DFT results

Task: estimate the DFT-r2SCAN result for NaBeAlO3 [Cc, No. 9].
Answer: magnetic moment 0.00 μB per formula unit

Q: What does PBE0 give for cubic perovskite KCaF3?
A: The magnetic moment is 0.00 μB per formula unit.

Task: estimate the DFT-r2SCAN result for Zn5MnO5(OH)6F [P3m1, No. 156].
Answer: magnetic moment 0.00 μB per formula unit

Task: estimate the r²SCAN+U result for BaCo(PO4)2 [C2/m, No. 12].
Answer: magnetic moment 0.00 μB per formula unit